Computed values

compound & space group & method & result \\
\hline
FeOCl & Pmmn & HSE06+D3 & calculated smallest direct gap 3.32 eV \\
AgScTe2 & P-3m1 & HSE06 & calculated smallest direct gap 1.66 eV; calculated band gap with SOC 0.51 eV; calculated min. direct gap (incl. SOC) 1.34 eV \\
BeMgS2 & Pna2_1, #33 & HSE06 & calculated smallest direct gap 5.24 eV; ρ_calc 2.23 g/cm^3; decomposition energy ΔEd (compound minus competing phases) 50 meV atom⁻¹ \\
Ba3MgGe2O8 & P-3 & HSE06 & calculated smallest direct gap 5.79 eV; calculated band gap with SOC 5.74 eV \\
Na2PbMnCl6 & R3 & HSE06 & calculated smallest direct gap 4.87 eV; calculated band gap with SOC 4.08 eV \\
CrLi2O4V & P2/m, #10 & HSE06 & calculated smallest direct gap 3.05 eV \\
N6Sr & Fddd, #70 & BLYP & calculated smallest direct gap 3.63 eV \\
Cl2RbTl & P4/mmm, #123 & HSE06 & calculated smallest direct gap 3.60 eV; calculated band gap with SOC 2.69 eV; calculated min. direct gap (incl. SOC) 3.28 eV \\
O8Sc2V3 & C2/m, #12 & HSE06 & calculated smallest direct gap 1.96 eV \\
Rb2TiSeS2 & Cmcm & HSE06 & calculated smallest direct gap 2.03 eV; calculated band gap with SOC 2.03 eV \\
BaIrO4 & P-1, #2 & HSE06 & calculated smallest direct gap 1.81 eV \\
Rb5(HF2)F4·2H2O & Pccn & r²SCAN & calculated smallest direct gap 6.33 eV \\
K2NaO3Sc & Cmme, #67 & r²SCAN & calculated smallest direct gap 3.48 eV \\
Cs2SrPuO6 & Fm-3m & HSE06 & calculated smallest direct gap 2.47 eV; calculated band gap with SOC 1.92 eV; calculated min. direct gap (incl. SOC) 1.96 eV \\
Li2HgSiSe4 & I-42m & HSE06 & calculated smallest direct gap 2.33 eV \\
AlH6LiMg & P321, #150 & HSE06 & calculated smallest direct gap 4.76 eV; calculated band gap with SOC 4.54 eV \\